Calculations on the (0 1 0) surface plane of Ta5Si (space group Cmmm, No. 65) (TaSi termination above 2 Ta and, on the other side, 2 Ta termination above 2 Ta) with r2SCAN yield a surface energy averaged over both terminations of 2.25 J/m^2 and a directionally averaged mean tensile surface stress f of 4.3 N/m.